DFT results

Calculations on trigonal Ta2 Te8 V1 W1 (P3m1) with r2SCAN+rVV10 (remark: doubtful) yield a D(E) averaged from about 0.4 eV below to about 0.4 eV above EF of 0.457 states/eV per atom and a spin polarization near the Fermi level of 8.97 %.

Calculations on triclinic Cl6 Cu2 Ni1 Rb2 (P-1) with r2SCAN+U+rVV10 yield a mean atoms-in-molecules (AIM) charge on Rb of 0.87 e, a mean atoms-in-molecules (AIM) charge on Cu of 0.57 e, a mean atoms-in-molecules (AIM) charge on Ni of 1.16 e and a mean atoms-in-molecules (AIM) charge on Cl of -0.67 e.

Calculations on Ca35AuN12Te18 (P1) with r2SCAN+rVV10 yield a mean atomic volume of 24.5 Å³ per atom.

Calculations on elpasolite Rb2NaAlF6 (Fm-3m) with r2SCAN yield a bulk modulus divided by modulus of rigidity of 1.68, a P-wave velocity VP of 4.80 km/s, a speed of sound (transverse waves) of 2.76 km/s, an average sound speed v_avg of 3.07 km/s, a Debye temperature of 378 K and a theoretical minimum κL of 0.98 W/m·K.

Calculations on tetragonal Au1 K1 Se2 (P4/mbm) (for T = 600 K) with r2SCAN+rVV10 yield a lattice thermal conductivity along the a axis within a single 100 nm grain of 0.37 W/m·K, a grain-interior phonon thermal conductivity parallel to b at 100 nm grain size of 0.37 W/m·K and a c-axis lattice thermal conductivity of a single 100 nm grain of 3.0 W/m·K.

Calculations on alpha-MoO3·H2O with HSE06 yield a theoretical bandgap of 4.68 eV.

With MACE-MPA-0 (machine-learned potential), we obtain for trigonal Ba1 O6 Pb1 Te1 (P312) (remark: without LO-TO splitting) an ω_max(Γ) of 626 1/cm.

With r2SCAN, we obtain for Ag3TaTe4 (P-43m) a G of 10 GPa and an elastic modulus (E) of 26 GPa.

Calculations on the indium vacancy (V_In) in wolframite InNbO4 (at the chemical potential limit most favorable to the defect) with r2SCAN with HSE06 band edges (remark: further charges may be stable) yield an E_form at the VBM (q = +2) of 2.59 eV, an E_form at the VBM (q = +1) of 3.99 eV, an E_form at the VBM (q = 0) of 5.94 eV, an E_form at the VBM (q = -1) of 7.43 eV and an E_form at the VBM (q = -2) of 9.07 eV.

Calculations on orthorhombic S3 Se2 Sn4 Sr1 (Immm) (in the SrPb4Se2S3 lattice) with r2SCAN yield a lowest optical phonon frequency at Γ (imaginary shown as negative) of -135.2 1/cm.

Calculations on orthorhombic Be1 Cd1 Te4 Zn2 (Pmc21) with r2SCAN+rVV10 yield an E_f of -0.50 eV atom⁻¹.

Calculations on tetragonal Ag1 Al1 O4 Zn2 (I-42m) with r2SCAN+rVV10 yield a directional harmonic mean hole mass ⟨1/mh*⟩⁻¹ of 2.176 m_e.

With r2SCAN+U, we obtain for monoclinic Fe1 Ge2 La1 O7 (P21/c) a ΔE_hull of 3 meV atom⁻¹ and a mass per unit volume of 5.26 g/cm³.

Calculations on rhombohedral B2 La1 O6 Sc1 (R-3) with HSE06 yield a theoretical Eg^dir of 6.66 eV and a theoretical electronic band gap Eg with SOC included of 6.65 eV.

Calculations on triclinic C21H28Cl6O3 (P1) with r2SCAN+rVV10 yield a ΔE_hull of 166 meV atom⁻¹, an E_coh per atom of 4.44 eV atom⁻¹ and a mass per unit volume of 1.58 g/cm³.

With HSE06, we obtain for ruthenium incorporated on the silicon site (Ru_Si) in amorphous Si-N-O (40 at.% N and 20 at.% O, balance Si) (avg. over sites) (remark: this method missed its lab check in oxides; a learned potential made the glass) an E_vert(0→-1) referenced to the valence band maximum of 3.21 eV, an Ec − E_vert(0→-1) of 1.48 eV, an E_vert(-1→0) referenced to the valence band maximum of 1.19 eV, an Ec − E_vert(-1→0) of 3.50 eV, an E_vert(-1→-2) referenced to the valence band maximum of 4.48 eV and an Ec − E_vert(-1→-2) of 0.21 eV.